With r2SCAN+rVV10, we obtain for BaAl2Se2S2 (Cccm, orthorhombic) (at 600 K) a v_median of heat carriers along the axis of smallest κ of 1.6 km s⁻¹ and a median τ_ph (heat carriers, lowest-κ direction) of 8.3 ps.
Calculations on Mg2Ir5GaSi2 (P4/mbm, tetragonal) with DFT (r2SCAN) yield an absolute value of eQV_zz/h at the gallium nucleus of 8.24 MHz, a highest ν_NQR(Ga) of 4.12 MHz and a Si-site V_zz of -2.20 ×10²¹ V/m².